First-principles data

orthorhombic Ca-Ag-Al compound CaAg7Al5 [Imm2, No. 44] by DFT-r2SCAN -> width of the energy range where the principal components of Re ε differ in sign 0.00 eV, average interband ε₂ between 800 and 2500 nm 53
monoclinic Mn-Ni compound MnNi3 [C2/m, No. 12] by DFT-r2SCAN -> width of the energy range where the principal components of Re ε differ in sign 0.00 eV, average interband ε₂ between 800 and 2500 nm 31
orthorhombic yttrium zinc indium oxide Y4ZnInO [Cmcm, No. 63] by DFT-r2SCAN -> width of the energy range where the principal components of Re ε differ in sign 0.00 eV, average interband ε₂ between 800 and 2500 nm 33
BaCuSb3 [Cmcm] by r2SCAN+rVV10 -> width of the energy range where the principal components of Re ε differ in sign 0.83 eV, average interband ε₂ between 800 and 2500 nm 23
orthorhombic yttrium nickel germanide YNi2Ge [Pnma, No. 62] by DFT-r2SCAN -> width of the energy range where the principal components of Re ε differ in sign 0.00 eV, average interband ε₂ between 800 and 2500 nm 34
orthorhombic platinum antimonide Pt3Sb2 [Ibam, No. 72] by DFT-r2SCAN -> width of the energy range where the principal components of Re ε differ in sign 0.00 eV, average interband ε₂ between 800 and 2500 nm 41
Sr2Pd4AlSn3 [P-4m2] by DFT-r2SCAN -> width of the energy range where the principal components of Re ε differ in sign 0.00 eV, average interband ε₂ between 800 and 2500 nm 33
orthorhombic Ca-Au-Ga compound CaAu2Ga [Pnma, No. 62] by DFT-r2SCAN -> width of the energy range where the principal components of Re ε differ in sign 0.00 eV, average interband ε₂ between 800 and 2500 nm 39
monoclinic Ba-Pd-Zn compound Ba2PdZn2 [C2/m, No. 12] by DFT-r2SCAN -> width of the energy range where the principal components of Re ε differ in sign 0.00 eV, average interband ε₂ between 800 and 2500 nm 35
tetragonal dysprosium platinum silicide DyPt2Si2 [I4/mmm, No. 139] by DFT-r2SCAN -> width of the energy range where the principal components of Re ε differ in sign 0.00 eV, average interband ε₂ between 800 and 2500 nm 30
trigonal Mg-In-Ga compound Mg3InGa8 [P3m1, No. 156] by DFT-r2SCAN -> width of the energy range where the principal components of Re ε differ in sign 0.00 eV, average interband ε₂ between 800 and 2500 nm 109
tetragonal Sr-Au-Sn compound Sr3Au2Sn [P4/mmm, No. 123] by DFT-r2SCAN -> width of the energy range where the principal components of Re ε differ in sign 0.00 eV, average interband ε₂ between 800 and 2500 nm 18
orthorhombic La-Ag-Zn compound LaAg2Zn10 [Fmmm, No. 69] by DFT-r2SCAN -> width of the energy range where the principal components of Re ε differ in sign 0.00 eV, average interband ε₂ between 800 and 2500 nm 55
La3NiC4 [C2/m] by DFT-r2SCAN -> width of the energy range where the principal components of Re ε differ in sign 0.00 eV, average interband ε₂ between 800 and 2500 nm 32
CdPdBr5 [C2/c] by r2SCAN+rVV10 -> width of the energy range where the principal components of Re ε differ in sign 1.09 eV, average interband ε₂ between 800 and 2500 nm 1.6
tetragonal Ba-Y-Au compound BaY4Au5 [P4/mmm, No. 123] by DFT-r2SCAN -> width of the energy range where the principal components of Re ε differ in sign 0.00 eV, average interband ε₂ between 800 and 2500 nm 33
CaY2Ag [P4mm] by DFT-r2SCAN -> width of the energy range where the principal components of Re ε differ in sign 0.00 eV, average interband ε₂ between 800 and 2500 nm 32
Y4MgAg3 [Pmmm] by DFT-r2SCAN -> width of the energy range where the principal components of Re ε differ in sign 0.00 eV, average interband ε₂ between 800 and 2500 nm 32
LaAgSn2 [Cmcm] by DFT-r2SCAN -> width of the energy range where the principal components of Re ε differ in sign 0.00 eV, average interband ε₂ between 800 and 2500 nm 38
monoclinic Y4SbAs2Te [P2/m, No. 10] by r2SCAN+rVV10 -> width of the energy range where the principal components of Re ε differ in sign 0.00 eV, average interband ε₂ between 800 and 2500 nm 1.9
tetragonal Ba-Ag-In-Ga compound Ba2AgIn3Ga4 [P-4m2, No. 115] by DFT-r2SCAN -> width of the energy range where the principal components of Re ε differ in sign 0.00 eV, average interband ε₂ between 800 and 2500 nm 30
orthorhombic La-Pd-Al compound LaPd3Al2 [Cmcm, No. 63] by DFT-r2SCAN -> width of the energy range where the principal components of Re ε differ in sign 0.00 eV, average interband ε₂ between 800 and 2500 nm 42
monoclinic Y4Sb2AsTe [P2/m, No. 10] by r2SCAN+rVV10 -> width of the energy range where the principal components of Re ε differ in sign 0.00 eV, average interband ε₂ between 800 and 2500 nm 2.6
orthorhombic Ca-Pt-Zn compound CaPtZn2 [Cmcm, No. 63] by DFT-r2SCAN -> width of the energy range where the principal components of Re ε differ in sign 0.00 eV, average interband ε₂ between 800 and 2500 nm 40
hexagonal Ba-Mg-Cu compound BaMgCu2 [P6_3/mmc, No. 194] by DFT-r2SCAN -> width of the energy range where the principal components of Re ε differ in sign 0.00 eV, average interband ε₂ between 800 and 2500 nm 27
orthorhombic Hf-Ti-Nb compound Hf4Ti3Nb [Pmm2, No. 25] by DFT-r2SCAN -> width of the energy range where the principal components of Re ε differ in sign 0.00 eV, average interband ε₂ between 800 and 2500 nm 43
monoclinic lanthanum nickel aluminum silicide La2Ni6AlSi [C2/m, No. 12] by DFT-r2SCAN -> width of the energy range where the principal components of Re ε differ in sign 0.00 eV, average interband ε₂ between 800 and 2500 nm 44
monoclinic Ag-Zn-Al compound Ag2Zn3Al [C2/m, No. 12] by DFT-r2SCAN -> width of the energy range where the principal components of Re ε differ in sign 0.00 eV, average interband ε₂ between 800 and 2500 nm 67
tetragonal calcium nickel rhodium phosphide CaNiRhP2 [I4/mmm, No. 139] by DFT-r2SCAN -> width of the energy range where the principal components of Re ε differ in sign 0.06 eV, average interband ε₂ between 800 and 2500 nm 33
hexagonal niobium manganese boride NbMn3B2 [P6/mmm, No. 191] by DFT-r2SCAN -> width of the energy range where the principal components of Re ε differ in sign 0.00 eV, average interband ε₂ between 800 and 2500 nm 38
FePd2 [I4/mmm] by DFT-r2SCAN -> width of the energy range where the principal components of Re ε differ in sign 0.00 eV, average interband ε₂ between 800 and 2500 nm 28
tetragonal Sc-Ir-Pd compound Sc3IrPd2 [P4/mmm, No. 123] by DFT-r2SCAN -> width of the energy range where the principal components of Re ε differ in sign 0.00 eV, average interband ε₂ between 800 and 2500 nm 25